Simulation summary

According to GAM, orthorhombic Co<sub>10</sub>TiAl [Imm2] (remark: doubtful; another spin order may be lower) has a total magnetic moment of 14.83 μB/formula unit.
At the DFT (r2SCAN) level, delafossite copper indium oxide [R-3m] shows a total magnetic moment of 0.00 μB/formula unit.
According to DFT (r2SCAN), Ca3Ti2VN6 [P-1] has a total magnetic moment of 0.00 μB/formula unit.
At the DFT (r2SCAN) level, rhombohedral Ta<sub>6</sub>Co<sub>6</sub>Be [R-3m] shows a total magnetic moment of 0.00 μB/formula unit.
At the DFT (r2SCAN) level, tetragonal TaCo<sub>3</sub>Ga<sub>2</sub> [P4/mmm] shows a total magnetic moment of 0.00 μB/formula unit.
At the DFT (r2SCAN) level, MnFe3Pd3Ni [Pmm2] (remark: another spin order may be lower) shows a total magnetic moment of 14.92 μB/formula unit.
At the DFT (r2SCAN) level, cubic neodymium pyrogermanate [Fd-3m] (remark: 4f moments left out) shows a total magnetic moment of 0.00 μB/formula unit.
At the r2SCAN+U level, orthorhombic TlGdMo<sub>2</sub>O<sub>8</sub> [Pbcn] (remark: the magnetic order is undecided) shows a total magnetic moment of 0.00 μB/formula unit.
At the r2SCAN+rVV10 level, Heusler ScPd2In [Fm-3m] shows a total magnetic moment of 0.00 μB/formula unit.
According to DFT (r2SCAN), orthorhombic Ag<sub>2</sub>CuF<sub>4</sub> [Cmce] has a total magnetic moment of 0.00 μB/formula unit.
According to rev-vdW-DF2, trigonal (PCl<sub>3</sub>)(PI<sub>3</sub>) [P31m] has a total magnetic moment of 0.00 μB/formula unit.
At the DFT (r2SCAN) level, hexagonal FePt<sub>2</sub> [P-62m] shows a total magnetic moment of 4.00 μB/formula unit.